DFT results

At the r2SCAN level, C11H15N3O6S (space group P21) shows a non-SOC r2SCAN band gap of 3.96 eV.